Simulation summary

LaCoZn (C2/m); r²SCAN; average La Bader charge: 1.23 e; average Co Bader charge: -0.65 e; average Zn Bader charge: -0.58 e
tetragonal CaMg30CrO32 (P4/mmm); r²SCAN+U; average Ca Bader charge: 1.47 e; average Mg Bader charge: 1.74 e; average Cr Bader charge: 1.41 e; average O Bader charge: -1.72 e
monoclinic C2H3CuN4 (P21/c); r²SCAN+rVV10; average Cu Bader charge: 0.67 e; average C Bader charge: 1.30 e; average N Bader charge: -1.06 e; average H Bader charge: 0.32 e
ZrTiAl (Cmcm); r²SCAN; average Zr Bader charge: 0.67 e; average Ti Bader charge: 0.50 e; average Al Bader charge: -1.17 e
monoclinic CeCuMgS3 (P21/m); r²SCAN; average Ce Bader charge: 1.86 e; average Cu Bader charge: 0.40 e; average Mg Bader charge: 1.71 e; average S Bader charge: -1.32 e
orthorhombic Ba2InSi (Amm2); r²SCAN; average Ba Bader charge: 1.16 e; average In Bader charge: -0.86 e; average Si Bader charge: -1.45 e
tetragonal Ca4Pd2N (I4/mmm); r²SCAN; average Ca Bader charge: 1.36 e; average Pd Bader charge: -1.72 e; average N Bader charge: -1.98 e
monoclinic Tb8Rh5C12 (C2/m); r²SCAN; average Tb Bader charge: 1.75 e; average Rh Bader charge: -0.58 e; average C Bader charge: -0.92 e
paracostibite (CoSbS); r²SCAN; average Co Bader charge: 0.24 e; average Sb Bader charge: 0.48 e; average S Bader charge: -0.73 e
tetragonal SrSm2Al2O7 (I4/mmm); r²SCAN; average Sr Bader charge: 1.60 e; average Sm Bader charge: 2.15 e; average Al Bader charge: 2.59 e; average O Bader charge: -1.58 e
monoclinic K2Pd(NO3)4 (P21/c); r²SCAN; average K Bader charge: 0.91 e; average Pd Bader charge: 1.03 e; average N Bader charge: 0.90 e; average O Bader charge: -0.54 e
Cs2SnI6 (Fm-3m); r²SCAN+rVV10; average Cs Bader charge: 0.84 e; average Sn Bader charge: 1.33 e; average I Bader charge: -0.50 e
monoclinic UCl2F2 (C2/m); r²SCAN+rVV10; average U Bader charge: 2.63 e; average Cl Bader charge: -0.63 e; average F Bader charge: -0.68 e
La3Ni2In3 (P-62m); r²SCAN; average La Bader charge: 1.28 e; average Ni Bader charge: -1.02 e; average In Bader charge: -0.60 e
monoclinic Tl2Cr2SnSe6 (C2/m); r²SCAN+rVV10; average Tl Bader charge: 0.59 e; average Cr Bader charge: 1.27 e; average Sn Bader charge: 1.37 e; average Se Bader charge: -0.85 e
monoclinic FeCo6Pt (C2/m); r²SCAN; average Fe Bader charge: 0.27 e; average Co Bader charge: 0.11 e; average Pt Bader charge: -0.93 e